First-principles data

CaCd4S5 [No. 156] by r2SCAN meta-GGA → volume of the unit cell (Z = 2) 528.8 Å³
SnGeSeTe [No. 160] by GGA-PBE → conventional cell volume (hexagonal axes, 12 atoms) 343.6 Å³, volume per atom 28.64 Å³